Mg3PtAu2 [#123]; PBEsol with spin–orbit coupling; plasma frequency: 7.2 eV; vF,rms: 1.03 ×10⁶ m/s; DOS at EF summed over both spin channels: 0.31 per eV per atom; total e–ph coupling constant: 0.36; transport e-ph coupling strength (λtr): 0.41; phonon energy ħω where cumulative λtr(ω) reaches λtr/2: 6.9 meV
FeGe2 [I4/mcm]; DFT-PBEsol; plasma energy ħω_p per spin: 1.8 eV; DOS at EF per spin channel: 0.15 per eV per atom; electron–phonon coupling constant λ for each spin channel: 0.34; transport electron-phonon coupling constant for each spin channel: 0.29